In3Ga3AlAs7 (space group R3m) by MACE-MPA-0 (machine-learned potential) → unit-cell volume (hexagonal axes, Z = 3) 1101 Å³
RuHf₂₉N₄₀ (space group No. 12) by r2SCAN → unit cell volume 1821 Å³, number of formula units Z 2
La6P2NSe3 (space group C2/m) by r2SCAN+rVV10 → volume of the unit cell 628.6 Å³, number of atoms in the cell 24
Bi₂SnPbK₂ (space group No. 156) by HISS → cell volume V (Z = 1) 235.8 Å³, volume per atom 39.31 Å³
Ga₂Cu₃Ca₂ (space group No. 12) by r2SCAN → cell volume (Z = 2) 265.0 Å³, volume per atom 18.93 Å³
cadmium tin nitride (space group No. 26) by r2SCAN → conventional cell volume (8 atoms) 124.6 Å³, volume per atom 15.58 Å³
D019 Ti3Sn (space group P63/mmc) by HSE06 → volume of the conventional unit cell 141.1 Å³, number of formula units Z 2
SnSi₂P₃ (space group No. 1) by rVV10 → unit cell volume (Z = 2) 277.8 Å³, volume per atom 23.15 Å³
chalcopyrite AgTlS₂ by r2SCAN+rVV10 → unit cell volume 404.5 Å³, number of atoms in the cell 16
Ag₂NaPS₄ (space group No. 121) by PET-OMat-S (machine-learned potential) → unit cell volume 366.5 Å³, number of atoms in the cell 16
NiAuCaGe₂ (space group No. 119) by HSE06 → cell volume 185.2 Å³, number of formula units Z 2
ZnNb₂C (space group No. 194) by r2SCAN → unit cell volume (8 atoms) 116.2 Å³, volume per atom 14.52 Å³
ScBi₂Se₄Cl (space group No. 12) by r2SCAN+rVV10 → unit cell volume 413.1 Å³, number of formula units Z 2
InPd₅P (space group No. 123) by r2SCAN → cell volume 108.5 Å³, number of formula units Z 1
Sr2CoPO6 (space group Fm-3m) by vdW-DF2 → unit cell volume (40 atoms) 465.9 Å³, volume per atom 11.65 Å³
gallium orthovanadate (space group No. 12) by r2SCAN → unit-cell volume 272.4 Å³, number of atoms in the cell 24